Simulation summary

Ca₆ClNSn₂ in Fm3̄m / r²SCAN+rVV10 / energy separation ΔE to the next valence band: 0.00 eV
V6FePt in Pm-3 / DFT (r2SCAN) / 3d orbital population per V atom (occupied states): 4.0 / occupied V 3d band centre relative to EF: -1.77 eV / 3d orbital population per Fe atom (occupied states): 6.7 / occupied Fe 3d band centre relative to EF: -2.50 eV / 5d orbital population per Pt atom (occupied states): 8.7 / occupied Pt 5d band centre relative to EF: -5.09 eV
BiGd₃O₁₄Ru₄ in R3̄m, 99Ru Mössbauer spectrum / DFT (r2SCAN) / average isomer shift relative to Ru metal: -0.28 mm/s
Ca2LaSi6 in P6/mmm / DFT (r2SCAN) / computed band-gap energy: 0.00 eV
LuRu4B4 in I41/acd / DFT (r2SCAN) / Vzz(Lu): -9.81 ×10²¹ V/m² / ηQ(Lu): 0.01 / magnitude of CQ(Lu): 828 MHz / highest-frequency Lu NQR line: 177 MHz / Vzz(Ru): -5.67 ×10²¹ V/m² / ηQ(Ru): 0.88
F₆Ge₂Zn in C2/c / DFT (r2SCAN) / distance to the convex hull: 111 meV per atom / cohesive energy per atom: 3.86 eV atom⁻¹ / mass density: 4.04 g/cc
LaAuS2 in C2/m / r²SCAN+rVV10 / energy separation ΔE to the next valence band: 0.03 eV
double perovskite Sr2AlTaO6 in Fm-3m / hybrid DFT (HSE06) / computed band-gap energy: 4.80 eV
ordered Mg₀.₂₅Cd₀.₇₅Te in I4̄2m, at T = 300 K / r²SCAN+rVV10 / 100 × F_cubic/F_harmonic at classical thermal displacements: 24 / percentage share of four-phonon interactions in the scattering of heat-conducting phonons: 29 / coherence contribution to lattice thermal conductivity in percent: 2
Ac₃Cu₂O₉Rh in C2/m / DFT (r2SCAN) / volume: 12.5 Å^3/atom
AlF₅Li₂ in Cmcm, (100) slab / DFT (r2SCAN) / E_surf: 0.54 J/m²
ReTa₂W in P4/mmm / DFT (r2SCAN) / net magnetization: 0.00 μB per atom